r²SCAN+D3(BJ) run on CaCu2Sn2 in No. 12 finished: density of states within about 0.4 eV of the Fermi level = 0.338 states/eV per atom
r2SCAN meta-GGA run on Zr4PtAu in P4/mcc finished: plasma frequency = 2.38 eV, rms Fermi velocity = 2.20 ×10⁵ m/s, resistivity times mean free path = 21.0 ×10⁻¹⁶ Ω m², lowest plasma frequency = 2.15 eV, highest plasma frequency = 2.80 eV, resistivity times mean free path along best axis = 15.0 ×10⁻¹⁶ Ω m²
r²SCAN+DMFT at 600 K run on Cu2SiO4 in No. 141, double counting: following, bands: r2scan, kelvin: 600 finished: magnetic ions' share of the states at the poorer edge of the gap by DMFT, taken as 0 if there is no gap or a wide band sets it = 42 %
r2SCAN meta-GGA run on LaPd2SbAs in No. 129 finished: states at the Fermi level = 0.32 per eV per atom